When the Nb-Rh-Zn compound Nb₁₄RhZn (Cmmm, orthorhombic) is calculated with r2SCAN, the intraband plasma frequency is 4.79 eV, the r.m.s. Fermi speed is 4.28 ×10⁵ m/s, the ρ0λ product is 9.83 ×10⁻¹⁶ Ω m², the minimum plasma energy ħω_p is 4.10 eV, the max. plasma freq. is 5.83 eV and the electrical resistivity times electron mean free path (ρ·λ) for transport along the best axis is 6.73 ×10⁻¹⁶ Ω m².
We ran r2SCAN on yttrium magnesium selenide (Y₂MgSe₃) (I4/mmm, tetragonal) and found that its intraband plasma frequency is 3.71 eV, its r.m.s. Fermi speed is 6.60 ×10⁵ m/s, its ρ0λ product is 24.6 ×10⁻¹⁶ Ω m², its minimum plasma energy ħω_p is 0.85 eV, its max. plasma freq. is 4.50 eV and its electrical resistivity times electron mean free path (ρ·λ) for transport along the best axis is 16.8 ×10⁻¹⁶ Ω m².
When the W-Mo compound WMo₃ (Cmcm, orthorhombic) is calculated with r2SCAN, the intraband plasma frequency is 7.75 eV, the r.m.s. Fermi speed is 8.36 ×10⁵ m/s, the ρ0λ product is 7.16 ×10⁻¹⁶ Ω m², the minimum plasma energy ħω_p is 7.66 eV, the max. plasma freq. is 7.86 eV and the electrical resistivity times electron mean free path (ρ·λ) for transport along the best axis is 6.95 ×10⁻¹⁶ Ω m².
When the Mg-Ga-Sn compound Mg₆GaSn₅ (P2/m, monoclinic) is calculated with r2SCAN, the intraband plasma frequency is 8.46 eV, the r.m.s. Fermi speed is 12.8 ×10⁵ m/s, the ρ0λ product is 9.26 ×10⁻¹⁶ Ω m², the minimum plasma energy ħω_p is 7.45 eV, the max. plasma freq. is 9.48 eV and the electrical resistivity times electron mean free path (ρ·λ) for transport along the best axis is 7.87 ×10⁻¹⁶ Ω m².
We ran r2SCAN on zirconium molybdenum germanide (ZrMoGe) (Pnma, orthorhombic) and found that its intraband plasma frequency is 2.98 eV, its r.m.s. Fermi speed is 3.87 ×10⁵ m/s, its ρ0λ product is 22.9 ×10⁻¹⁶ Ω m², its minimum plasma energy ħω_p is 2.51 eV, its max. plasma freq. is 3.31 eV and its electrical resistivity times electron mean free path (ρ·λ) for transport along the best axis is 18.9 ×10⁻¹⁶ Ω m².
We ran r2SCAN on FeCo7 (Immm) and found that its intraband plasma frequency is 7.53 eV, its r.m.s. Fermi speed is 5.42 ×10⁵ m/s, its ρ0λ product is 6.06 ×10⁻¹⁶ Ω m², its minimum plasma energy ħω_p is 7.05 eV, its max. plasma freq. is 7.79 eV and its electrical resistivity times electron mean free path (ρ·λ) for transport along the best axis is 5.26 ×10⁻¹⁶ Ω m².
We ran r2SCAN+rVV10 on La₅SbTe₅ (C2/m, monoclinic) and found that its intraband plasma frequency is 2.92 eV, its r.m.s. Fermi speed is 5.66 ×10⁵ m/s, its ρ0λ product is 33.6 ×10⁻¹⁶ Ω m², its minimum plasma energy ħω_p is 2.52 eV, its max. plasma freq. is 3.25 eV and its electrical resistivity times electron mean free path (ρ·λ) for transport along the best axis is 27.9 ×10⁻¹⁶ Ω m².
We ran r2SCAN on the Mg-Fe-Rh compound MgFe₃Rh₄ (R-3m, rhombohedral) and found that its intraband plasma frequency is 4.22 eV, its r.m.s. Fermi speed is 5.66 ×10⁵ m/s, its ρ0λ product is 22.8 ×10⁻¹⁶ Ω m², its minimum plasma energy ħω_p is 4.20 eV, its max. plasma freq. is 4.26 eV and its electrical resistivity times electron mean free path (ρ·λ) for transport along the best axis is 21.8 ×10⁻¹⁶ Ω m².
When chromium phosphide (Cr₅P₃) (I4/mcm, tetragonal) is calculated with r2SCAN, the intraband plasma frequency is 1.47 eV, the r.m.s. Fermi speed is 1.19 ×10⁵ m/s, the minimum plasma energy ħω_p is 1.44 eV and the max. plasma freq. is 1.48 eV.
We ran r2SCAN on lanthanum cobalt zinc carbide (La₂CoZnC) (P4/mmm, tetragonal) and found that its intraband plasma frequency is 2.65 eV, its r.m.s. Fermi speed is 3.03 ×10⁵ m/s, its ρ0λ product is 23.5 ×10⁻¹⁶ Ω m², its minimum plasma energy ħω_p is 2.62 eV, its max. plasma freq. is 2.70 eV and its electrical resistivity times electron mean free path (ρ·λ) for transport along the best axis is 20.6 ×10⁻¹⁶ Ω m².
We ran r2SCAN on vanadium ruthenium germanide (V₄Ru₅Ge) (P4/mmm, tetragonal) and found that its intraband plasma frequency is 3.88 eV, its r.m.s. Fermi speed is 2.99 ×10⁵ m/s, its ρ0λ product is 11.2 ×10⁻¹⁶ Ω m², its minimum plasma energy ħω_p is 2.13 eV, its max. plasma freq. is 4.50 eV and its electrical resistivity times electron mean free path (ρ·λ) for transport along the best axis is 8.58 ×10⁻¹⁶ Ω m².
When the Ta-Co-Ga compound TaCoGa₅ (P4/mmm, tetragonal) is calculated with r2SCAN, the intraband plasma frequency is 4.82 eV, the r.m.s. Fermi speed is 6.04 ×10⁵ m/s, the ρ0λ product is 14.1 ×10⁻¹⁶ Ω m², the minimum plasma energy ħω_p is 3.13 eV, the max. plasma freq. is 5.47 eV and the electrical resistivity times electron mean free path (ρ·λ) for transport along the best axis is 11.2 ×10⁻¹⁶ Ω m².